First-principles data

1. TiCo2Ga5 [I4/mmm]: r²SCAN (remark: metallic, and in good metals electrons carry most of the heat) bulk-to-shear modulus ratio 1.75, longitudinal speed of sound 5.46 km s⁻¹, transverse speed of sound 3.11 km s⁻¹, mean sound speed 3.46 km s⁻¹, Debye temperature 432 K, minimum lattice thermal conductivity 1.1 W m⁻¹ K⁻¹
2. Sc5HfAg4 [P4/mmm, #123]: r²SCAN (remark: metallic, and in good metals electrons carry most of the heat) bulk-to-shear modulus ratio 2.25, longitudinal speed of sound 4.51 km s⁻¹, transverse speed of sound 2.38 km s⁻¹, mean sound speed 2.66 km s⁻¹, Debye temperature 289 K, minimum lattice thermal conductivity 0.69 W m⁻¹ K⁻¹
3. SnGeS2 [P21/m]: r2SCAN+rVV10 bulk-to-shear modulus ratio 1.41, longitudinal speed of sound 3.60 km s⁻¹, transverse speed of sound 2.17 km s⁻¹, mean sound speed 2.40 km s⁻¹, Debye temperature 252 K, minimum lattice thermal conductivity 0.55 W m⁻¹ K⁻¹
4. Y2AsSe [R-3m, #166]: r²SCAN (remark: metallic, and in good metals electrons carry most of the heat) bulk-to-shear modulus ratio 1.54, longitudinal speed of sound 5.17 km s⁻¹, transverse speed of sound 3.05 km s⁻¹, mean sound speed 3.38 km s⁻¹, Debye temperature 347 K, minimum lattice thermal conductivity 0.75 W m⁻¹ K⁻¹
5. Ba2Zn4Ga3Al [P-4m2, #115]: r²SCAN (remark: metallic, and in good metals electrons carry most of the heat) bulk-to-shear modulus ratio 1.49, longitudinal speed of sound 4.14 km s⁻¹, transverse speed of sound 2.47 km s⁻¹, mean sound speed 2.73 km s⁻¹, Debye temperature 290 K, minimum lattice thermal conductivity 0.64 W m⁻¹ K⁻¹
6. ZnInMoO4 [Imma, #74]: r2SCAN+U bulk-to-shear modulus ratio 2.78, longitudinal speed of sound 6.05 km s⁻¹, transverse speed of sound 2.98 km s⁻¹, mean sound speed 3.35 km s⁻¹, Debye temperature 431 K, minimum lattice thermal conductivity 1.3 W m⁻¹ K⁻¹
7. Er2CoGe2 [C2/m, #12]: r²SCAN (remark: metallic, and in good metals electrons carry most of the heat) bulk-to-shear modulus ratio 1.57, longitudinal speed of sound 4.38 km s⁻¹, transverse speed of sound 2.57 km s⁻¹, mean sound speed 2.85 km s⁻¹, Debye temperature 317 K, minimum lattice thermal conductivity 0.74 W m⁻¹ K⁻¹
8. Ti8NiPd3 [P4/mmm, #123]: r²SCAN (remark: metallic, and in good metals electrons carry most of the heat) bulk-to-shear modulus ratio 2.42, longitudinal speed of sound 5.90 km s⁻¹, transverse speed of sound 3.04 km s⁻¹, mean sound speed 3.41 km s⁻¹, Debye temperature 406 K, minimum lattice thermal conductivity 1.1 W m⁻¹ K⁻¹
9. BaCaPd2Zn2 [P-3m1, #164]: r²SCAN (remark: metallic, and in good metals electrons carry most of the heat) bulk-to-shear modulus ratio 2.77, longitudinal speed of sound 3.61 km s⁻¹, transverse speed of sound 1.78 km s⁻¹, mean sound speed 2.00 km s⁻¹, Debye temperature 208 K, minimum lattice thermal conductivity 0.49 W m⁻¹ K⁻¹
10. MgNb4S8 [P63/mmc, #194]: r²SCAN (remark: metallic, and in good metals electrons carry most of the heat) bulk-to-shear modulus ratio 1.48, longitudinal speed of sound 5.41 km s⁻¹, transverse speed of sound 3.22 km s⁻¹, mean sound speed 3.57 km s⁻¹, Debye temperature 396 K, minimum lattice thermal conductivity 0.92 W m⁻¹ K⁻¹
11. Cs4InBr5 [I4, #79]: r2SCAN+rVV10 bulk-to-shear modulus ratio 2.43, longitudinal speed of sound 2.19 km s⁻¹, transverse speed of sound 1.13 km s⁻¹, mean sound speed 1.26 km s⁻¹, Debye temperature 107 K, minimum lattice thermal conductivity 0.20 W m⁻¹ K⁻¹
12. La3Bi2Se [P-3m1, #164]: r2SCAN+rVV10 (remark: metallic, and in good metals electrons carry most of the heat) bulk-to-shear modulus ratio 1.78, longitudinal speed of sound 3.70 km s⁻¹, transverse speed of sound 2.10 km s⁻¹, mean sound speed 2.33 km s⁻¹, Debye temperature 216 K, minimum lattice thermal conductivity 0.42 W m⁻¹ K⁻¹